r2SCAN run on orthorhombic silver(I) sulfide (No. 63) finished: cell volume (Z = 4) = 244.6 Å³
SCAN run on PbGe5C2 (P3m1) finished: cell volume (Z = 1) = 142.3 Å³, volume per atom = 17.79 Å³